First-principles data

Within r²SCAN+rVV10, R-3m Sb(0001) on P-421c Pd4S(001) is found to have a work of separation of 2.28 J/m², a shortest distance across of 2.59 Å and a contact potential of -0.54 eV.